First-principles data

Within GGA-PBEsol, VFe2B4 (Immm) is found to have a cell volume of 108.0 Å³ and a number of atoms in the cell of 14.
LiMgCdSn (F-43m) was studied in GGA-PBEsol, where its cell volume (Z = 4) equals 326.4 Å³.